Computed values

## Na2TeO3 (space group P-3)
r2SCAN meta-GGA results
conventional cell volume: 179.9 Å³
number of atoms in the cell: 12

## Nb4 S1 Te9 Zr1 (space group Cm, monoclinic)
rVV10 results
cell volume: 840.6 Å³
number of atoms in the cell: 30

## Al1 Mg1 Ru1 (space group Amm2, orthorhombic)
PET-MAD-S 1.6 (machine-learned potential) results
cell volume: 178.7 Å³
number of formula units Z: 4
volume per atom: 14.89 Å³

## Ba1 N2 Sn1 (space group I-42d, tetragonal)
DFT (PBEsol) results
cell volume V: 289.9 Å³
number of formula units Z: 4
volume per atom: 18.12 Å³

## full-Heusler ZrRu$_{2}$Sn
r²SCAN+SOC results
volume of the conventional unit cell (Z = 4): 266.4 Å³

## C1 In2 O1 (space group Imma, orthorhombic)
MACE-MPA-0 (machine-learned potential) results
volume of the unit cell: 444.4 Å³
number of formula units Z: 8

## Fe1 Ge2 Sc1 Zr1 (space group C2/m, monoclinic)
HSE06 hybrid DFT results
unit cell volume: 334.4 Å³
number of formula units Z: 4

## MoRh3Al2 (space group P4/mmm)
r2SCAN meta-GGA results
conventional cell volume (Z = 1): 81.72 Å³

## Cu1 Pt1 Zr4 (space group I422, tetragonal)
OFR2 results
volume of the conventional unit cell: 231.0 Å³
number of atoms in the cell: 12

## Tl2Cu2ZrSe4 (space group C2/m)
r2SCAN meta-GGA results
conventional cell volume: 425.5 Å³
number of atoms in the cell: 18

## C2 P1 Sb1 Sc4 (space group P-6m2, hexagonal)
HISS results
volume of the conventional unit cell (8 atoms): 134.7 Å³

## Cl6 Ge1 Ti1 (space group R3, rhombohedral)
r²SCAN+rVV10 results
volume of the conventional unit cell (hexagonal axes, Z = 3): 584.9 Å³

## La2 O6 Sn1 Zn1 (space group R-3, rhombohedral)
SevenNet-l3i5 (machine-learned potential) results
unit cell volume (hexagonal axes, Z = 3): 404.5 Å³

## chalcopyrite AIS (space group I-42d, tetragonal)
r2SCAN meta-GGA results
conventional cell volume: 393.4 Å³
number of formula units Z: 4
volume per atom: 24.59 Å³

## A15 niobium stannide (space group Pm-3n, cubic)
DFT (PBEsol) results
volume of the conventional unit cell: 145.4 Å³
number of formula units Z: 2

## Cd4Co (space group I4/m)
DFT (PBEsol) results
cell volume V: 180.7 Å³
number of atoms in the cell: 10